1. CuPbKCl$_{6}$ [C2, monoclinic]: r2SCAN+rVV10 hull distance 94 meV per atom, cohesive energy per atom 3.00 eV atom⁻¹, ρ$_{calc}$ 3.39 g cm⁻³, spin-orbit-corrected formation energy per atom -1.188 eV atom⁻¹
2. AlB2-type ThNi$_{2}$(0001) on top of tetragonal ZrO$_{2}$(101): r2SCAN+rVV10 (remark: this method failed a lab check: work of separation) work of interfacial separation 1.47 J/m2
3. NbTaN$_{2}$ [Pmma, orthorhombic]: TM volume 10.6 A^3/atom
4. InAsSe$_{3}$ [C2/m, monoclinic], negative charge carriers (e⁻): HSE06 + spin-orbit coupling Seebeck coefficient at 900 K and a carrier concentration of 1e+18 cm⁻³ -432 μV K⁻¹, Seebeck coefficient at 900 K and a carrier concentration of 1e+19 cm⁻³ -367 μV K⁻¹, Seebeck coefficient at 900 K and a carrier concentration of 1e+20 cm⁻³ -182 μV K⁻¹
5. B2 AuY [Pm$\bar{3}$m, cubic]: DFT (r2SCAN) computed SOC-corrected band gap 0.00 eV
6. CuTcBr6 [C2/m]: r2SCAN+U+rVV10 magnetic moment 0.00 Bohr magnetons per atom
7. Al$_{2}$Si$_{2}$O$_{7}$ [C2/m, monoclinic], holes in the valence band: r2SCAN + spin-orbit coupling Seebeck coefficient at room temperature and a carrier concentration of 1e+18 cm⁻³ 781 μV K⁻¹, Seebeck coefficient at room temperature and a carrier concentration of 1e+19 cm⁻³ 583 μV K⁻¹, Seebeck coefficient at room temperature and a carrier concentration of 1e+20 cm⁻³ 386 μV K⁻¹, Seebeck coefficient at room temperature and a carrier concentration of 1e+21 cm⁻³ 197 μV K⁻¹
8. orthorhombic Mo$_{3}$Al$_{2}$O$_{12}$, C$_\text{O}$ center, 8d (0.02, 0.18, 0.42), at the defect's most favourable chemical potentials: r2SCAN with HSE06 band edges (remark: further charges may be stable) midgap formation energy 5.14 eV
9. VMnTlF$_{6}$ [C2, monoclinic]: r2SCAN+U electric field gradient V$_{zz}$ at Tl -4.68 ×10²¹ V/m², asymmetry parameter of the electric field gradient at Tl 0.11, electric field gradient V$_{zz}$ at Mn 2.29 ×10²¹ V/m², asymmetry parameter of the electric field gradient at Mn 0.43, Mn quadrupolar coupling constant C$_{Q}$ (absolute value) 18.2 MHz, highest NQR transition frequency for Mn 5.29 MHz
10. Sr$_{3}$Fe$_{2}$Se$_{6}$O$_{18}$ [R$\bar{3}$c, rhombohedral]: r2SCAN+U rate of change of the band gap with pressure 4.4 meV/GPa, computed ∂E$_{g}$/∂(ln V) -0.22 eV, computed direct band gap deformation potential ∂E$_{g}$,dir/∂ln V -0.42 eV, log-log slope of magnetic moment versus volume 0.00, bulk modulus 50.4 GPa
11. AlGa$_{5}$Ag$_{6}$ [C2/m, monoclinic]: DFT (r2SCAN) intensity reflection coefficient at 450 nm 80 %, intensity reflection coefficient at 550 nm 81 %, intensity reflection coefficient at 633 nm 79 %, intensity reflection coefficient at 650 nm 78 %
12. FeBa$_{2}$O$_{3}$F [P4/nmm, tetragonal], T = 300 K: r2SCAN+U ω at 50% κ$_{ph}$ accumulation (100 nm grains) 71 1/cm, ω at 90% κ$_{ph}$ accumulation (100 nm grains) 323 1/cm
13. Sn$_{4}$GaAu$_{3}$Sr$_{2}$ [P$\bar{4}$m2, tetragonal]: DFT (r2SCAN) ρ$_{calc}$ 8.67 g cm⁻³
14. 2H-WS$_{2}$ [P6$_{3}$/mmc, hexagonal], (Cl$_\text{S}$ + O$_\text{S}$) complex: hybrid DFT (HSE06) (remark: shallow levels aren't counted) q$_{max}$ (most positive stable charge) 1 e, lowest stable charge state 0 e
15. Fe$_{7}$O$_{20}$P$_{4}$ [P$\bar{1}$, triclinic]: r2SCAN+U shifted to the HSE06 gap long-wavelength index of refraction 2.05, clamped-ion dielectric permittivity ε(∞) 4.20, refractive index n (λ = 589 nm) 1.85, long-wavelength Δn 0.311, birefringence at a wavelength of 589 nm 0.784, optical absorption edge at 1 μm⁻¹ (direct transitions only) 1.67 eV
16. Pd$_{3}$RhSb$_{2}$ [Ibam, orthorhombic]: DFT (r2SCAN) N(E$_{F}$) including spin-orbit coupling 0.43 per eV per atom